First-principles data

- lithium sulfocyanate (LiSCN) in Amm2: r²SCAN+rVV10 formation energy -0.25 eV/atom
- LaAuZnGe in Cmcm, no spin: r2SCAN density 9.06 g/cm³, cohesive energy 3.87 eV/atom, states at Fermi level 0.32 per eV per atom
- TiTc2O6 in P-31m: r²SCAN+U formation energy -2.24 eV/atom
- γ-dimagnesium silicate: revPBE computed band gap 5.13 eV; vs measured: Mg2SiO4 (forsterite, Pnma): band gap 8.4 eV (single crystal)
- La2Ni2I in P6_3/mmc: PBEsol volume 24.9 Å³/atom
- ScGaS3 in P3m1, 2D slab, 1 monolayer: PET-OMat-S+D3(BJ) (machine-learned potential) cleavage energy 0.48 J/m2
- SnO with Na impurities at 10^19.1 cm⁻³, grown at 620 °C under conditions corresponding to 1 on a scale from anion-poor (0) to anion-rich (1): HSE (33% exact exchange) defect energies in mass action (remark: in holes, at the solubility limit) log10 of the doping limit per cm³ 19.40
- RbC8I in Pm: rev-vdW-DF2 density 3.11 g/cm³, states at Fermi level 0.00 per eV per atom
- LiBiCl2Br2 in Cmmm, 2D slab, N = 5 layers: r²SCAN+rVV10 cleavage energy 0.24 J/m2
- KCoC4O4 in R3: a learned potential, harmonic, on a structure that the potential relaxed and DFT didn't lowest optical phonon at Γ (negative if imaginary) by a learned potential -5 cm⁻¹, highest phonon at Γ without the LO shift by a learned potential 2051 cm⁻¹, lowest phonon among the waves that double the cell (negative if imaginary) by a learned potential -37 cm⁻¹, most imaginary phonon (negative, or 0 if there is none) by a learned potential -37 cm⁻¹, top of the phonon spectrum by a learned potential 2061 cm⁻¹
- ordered Sc0.5In0.5N in R-3m: WC (remark: doubtful) hole mass (harmonic mean over directions) 0.413 m_e
- CeRh2Si in Cmcm: r2SCAN density 8.51 g/cm³, energy above competing phases -28 meV/atom, cohesive energy 5.94 eV/atom, states at Fermi level 0.99 per eV per atom
- KNaSn in P63/mmc: PBEsol computed band gap 0.00 eV
- Rb2SiS3 in C2/m: DD-r²SCANH with spin-orbit coupling excess of the least direct gap over the band gap by DD-r2SCANH 0.09 eV
- LiAg2SbS3 in Cc: r²SCAN+rVV10 density 4.90 g/cm³, energy above competing phases 23 meV/atom, cohesive energy 3.34 eV/atom
- ZnGeSi2O7 in C2: PBEsol mean electron effective mass 0.38 m_e